Calculated properties

Crystal	Space group	Method	Remark	Enthalpy of mixing ΔH<sub>mix</sub> with respect to pure Fm-3m calcium and Fm-3m lithium [meV atom⁻¹]
Ca<sub>3</sub>Li	#221	r2SCAN	doubtful: it includes the strain energy of another functional's geometry	57.49